First-principles data

r2SCAN+U run on Ca3YV4O12 (space group Pm) (remark: metallic, and in good metals electrons carry most of the heat) finished: K/G = 1.86, speed of sound (longitudinal) = 8.48 km/s, vt = 4.74 km/s, mean sound speed = 5.28 km/s, ΘD = 710 K, κL,min = 2.0 W/(m·K)